tetragonal Fe2PtAl3 (P4/mmm) / LAK (remark: other calculations of this phase find no net moment) / magnetic moment 3.73 μB/formula unit
CaTi2O4-type magnesium aluminium oxide / r²SCAN / net moment 0.00 μB/formula unit